Computed values

Crystal  Symmetry  Method  Remark  Result
cubic ThNiPb  F-43m  PBEsol  -  unit cell volume (Z = 4) 282.9 Å³
rhombohedral ScBN2  R-3m  LDA  -  unit cell volume (hexagonal axes) 96.78 Å³; number of formula units Z 3
tetragonal Mg4SSeTe2  P-42m  PET-OMat-S+D3(BJ) (machine-learned potential)  -  conventional cell volume 225.3 Å³; number of formula units Z 1; volume per atom 28.17 Å³
orthorhombic Ga5BP6  Pmm2  GFN1-xTB (tight binding)  -  cell volume V 247.7 Å³; number of atoms in the cell 12; volume per atom 20.64 Å³
trigonal Y3PdAg2  P-3m1  r²SCAN  -  volume of the unit cell (6 atoms) 137.7 Å³
rhombohedral perovskite potassium metaniobate  -  PBE  -  unit cell volume (hexagonal axes, Z = 3) 201.1 Å³
rhombohedral K2Cu3Ni2F15  R-3m  r²SCAN+U  -  cell volume V (hexagonal axes, 66 atoms) 856.0 Å³
monoclinic Cs3KAg2SbAs  Pm  PBEsol  -  unit-cell volume 289.5 Å³; number of formula units Z 1
Ag(AsF6)F  P21/m  r²SCAN  -  unit cell volume (18 atoms) 266.6 Å³; volume per atom 14.81 Å³
black arsenic  -  r²SCAN+rVV10  doubtful: it relaxed to a cell whose proportions differ from the given one's by over 8%  conventional cell volume 188.8 Å³; number of atoms in the cell 8
trigonal caesium hexafluorozirconate (Cs2ZrF6)  P-3m1  r²SCAN  -  unit-cell volume 176.6 Å³; number of atoms in the cell 9; volume per atom 19.62 Å³
hexagonal diamond Si  P63/mmc  r²SCAN  -  unit cell volume (4 atoms) 80.46 Å³
tetragonal LaPd2Sb2  P4/nmm  PET-MAD-S 1.6 (machine-learned potential)  -  unit-cell volume (Z = 2) 229.2 Å³
tetragonal ZrSnO4  I4_1md  MACE-MPA-0 (machine-learned potential)  -  cell volume (24 atoms) 313.4 Å³
monoclinic CrVF5  C2/c  PBE  -  unit cell volume 401.5 Å³; number of formula units Z 4
tetragonal Na4MgAu  I422  MACE-MPA-0 (machine-learned potential)  -  unit-cell volume (Z = 2) 348.6 Å³; volume per atom 29.05 Å³
monoclinic Sr2YBiO2Te3  Cm  PBEsol  -  volume of the unit cell (18 atoms) 485.2 Å³
trigonal IrCo2  P3m1  SevenNet-0 (machine-learned potential)  -  conventional cell volume (6 atoms) 73.97 Å³
TiSnO3  R-3c  r²SCAN+rVV10  -  unit cell volume (hexagonal axes, 30 atoms) 355.5 Å³; volume per atom 11.85 Å³
SnGeSb4Te8  Cm  PBE+D3(BJ)  -  volume of the unit cell 868.1 Å³; number of formula units Z 2
orthorhombic MnAuNbS4  I222  HSE06+D3  -  unit cell volume (Z = 2) 316.7 Å³; volume per atom 22.62 Å³
orthorhombic InNbF8  Amm2  rev-vdW-DF2  -  volume of the conventional unit cell (20 atoms) 254.9 Å³
rhombohedral Li2HfMoO6  R-3  SevenNet-l3i5 (machine-learned potential)  -  conventional cell volume (hexagonal axes, Z = 3) 332.2 Å³; volume per atom 11.07 Å³
tetragonal ordered PbSi1.5Ge2.5  I-4m2  PBEsol  -  volume of the unit cell (20 atoms) 497.2 Å³; volume per atom 24.86 Å³